First-principles data

Sr2HfS4 [Pbam]; r2SCAN+rVV10; NN Hf–S separation: 2.50 Å; NN Sr–S separation: 2.90 Å
MgO3Si [Ibam, no. 72]; r2SCAN+D3(BJ)-ATM (remark: doubtful: it includes the strain energy of another functional's geometry); heat of formation: -3.02 eV per atom [experiment: MgO3Si (enstatite, Pbca): formation enthalpy = -1549 kJ/mol (298 K)]
Mo2SeTe3 [P3m1, no. 156], temperature: 300 K; r2SCAN+rVV10; median group velocity vg of the heat carriers in the most thermally resistive direction: 1.4 km/s; median relaxation time of heat-carrying phonons along the lowest-κ direction: 120 ps
B2CrTi [Amm2, no. 38]; r2SCAN; reflectivity at 450 nm: 47 %; reflectivity at 550 nm: 46 %; reflectivity at 633 nm: 53 %; reflectivity at 650 nm: 54 %
Ca2InN [Cmcm]; r2SCAN; heat of formation: -0.84 eV per atom
AgCuPdPt [R3m, no. 160]; r2SCAN; 4d-projected electron count per Ag site in the occupied bands: 9.9; centroid of the occupied Ag 4d PDOS (EF = 0): -4.60 eV
CuNi2Zn4 [I4/mmm, no. 139]; r2SCAN; electric field gradient Vzz at Ni: -1.65 ×10²¹ V/m²; ηQ(Ni): 0.27; size of the Ni NMR quadrupolar coupling CQ: 6.46 MHz; highest ν_NQR(Ni): 3.27 MHz; electric field gradient Vzz at Cu: 4.05 ×10²¹ V/m²; ηQ(Cu): 0.00
Cd2Li4PdRh [P-4m2, no. 115]; r2SCAN; free-carrier plasma frequency: 5.05 eV; square root of the mean-square Fermi velocity: 6.61 ×10⁵ m/s; electrical resistivity times electron MFP: 14.5 ×10⁻¹⁶ Ω m²; lowest plasma frequency ωp: 4.97 eV; maximum plasma energy ħω_p: 5.20 eV; resistivity scaling figure of merit ρλ for the best axis: 13.9 ×10⁻¹⁶ Ω m²
Te2Zr [R-3m, no. 166], +2.4% uniaxial strain parallel to [11-20]; vdW-DF3-opt2; average volume per atom: 31.4 Å³/atom
CoGeMn [Ima2, no. 46]; r2SCAN; rigidity modulus: 68.9 GPa; tensile modulus: 179 GPa; Poisson's ratio σ: 0.30; mass density: 7.97 g/cc; hydrostatic bulk modulus: 148 GPa; elastic anisotropy (universal index): 0.39
PdSc2Se [Cmcm, no. 63]; r2SCAN; electric field gradient Vzz at Se: 2.38 ×10²¹ V/m²; ηQ(Se): 0.40
CdOZr3 [Cmcm, no. 63]; TM; density of states within about 0.2 eV of the Fermi energy: 0.637 states/eV per atom
Ba2Co5Cu3O24Sr6 [P2, no. 3]; r2SCAN+U; NN Co–O separation: 1.79 Å; NN Cu–O separation: 1.93 Å; NN Sr–O separation: 2.64 Å; NN Ba–O separation: 2.71 Å
LiTl [Pm-3m]; PBEsol; single-crystal elastic constant C44: 27.42 GPa; Poisson's ratio (Hill): 0.259; longitudinal wave speed cL in a polycrystal: 2.562 km/s; vt (polycrystal): 1.461 km/s; Debye temperature from elastic constants: 178.2 K
Br3ClRb4 [Pm-3m, no. 221], -2.4% uniaxial strain parallel to [110]; HSE06; lowest optical phonon frequency at Γ (imaginary shown as negative): 32.63 cm⁻¹
InO3Sc [R3m, no. 160]; LAK; average volume per atom: 13.2 Å³/atom